HSE06 predicts that the Sn_Hf-W_Hf complex in monoclinic hafnium oxide has a M_tot (q = +2) of 0 Bohr magnetons, a M_tot (q = +1) of 1 Bohr magnetons, a M_tot (q = 0) of 2 Bohr magnetons and a M_tot (q = -2) of 2 Bohr magnetons.